* Sr2Zn3Al5 (space group P-4m2): DFT (r2SCAN) crystal density 3.999 g/cm^3, mean NN distance 2.749 Å, lattice parameter a 4.338 Å, length of lattice vector c 11.17 Å, Zn-site bond distance averaged over the first neighbor shell 2.593 Å
* IrSF (space group Pmmn): r2SCAN+rVV10 crystal density 8.92 g/cm^3, signed distance to the hull of all other phases (positive above) 39 meV/atom, crystal binding energy relative to isolated atoms 4.82 eV/atom
* glassy Zr0.6Hf0.25Al0.15O1.925: r2SCAN+rVV10 (remark: a learned potential made the glass) volumetric mass density 6.26 g/cm^3
* Tl2La2Ag4ThTe8 (space group C2/m): DFT (r2SCAN) crystal density 7.03 g/cm^3, signed distance to the hull of all other phases (positive above) 3 meV/atom, crystal binding energy relative to isolated atoms 3.75 eV/atom
* Y5AlS4 (space group I4/m): DFT (r2SCAN) crystal density 4.44 g/cm^3, signed distance to the hull of all other phases (positive above) 34 meV/atom, crystal binding energy relative to isolated atoms 5.48 eV/atom
* Zn2SSe (space group R3m): DFT (r2SCAN) crystal density 4.753 g/cm^3, mean NN distance 2.363 Å, lattice parameter a 3.908 Å, length of lattice vector c 19.16 Å, mean Zn-site bond distance (CN = 4) 2.395 Å
* ZrV4Mn5 (space group P4/mmm): DFT (r2SCAN) crystal density 6.54 g/cm^3
* KRbZrClI3Br2 (space group P1): DFT (r2SCAN) crystal density 3.784 g/cm^3, mean NN distance 2.838 Å, lattice parameter a 7.594 Å, lattice constant b 7.782 Å, length of lattice vector c 7.890 Å, avg. distance from Rb to its 10 NNs 3.850 Å